1. Sr2Cu3O4I2 (I4/mmm): PW91 unit cell volume (22 atoms) 454.5 Å³